Computed values

According to HSE06, the (010) surface of Ag2TeS3 in Cmc21 (ending in Ag2S2 over S, from the bulk band edges) has a conduction band minimum below the vacuum level of 4.3 eV.

At the r²SCAN level, the (01-12) surface of NaN3 in R-3m (ending in N over NaN, from the bulk band edges) shows a conduction band minimum below the vacuum level of 1.0 eV.

At the LAK level, the tetragonal aluminium monoxycarbide (110) surface in I-42d, tetragonal (6.2-Å-thick slab) shows a conduction band minimum below the vacuum level of 3.6 eV.

At the mBEEF level, a neutral S vacancy (next to 1 As and 2 In) in a sheet of InAsS3 (20-atom cell) (remark: doubtful) shows a conduction band minimum below the vacuum level of 4.8 eV.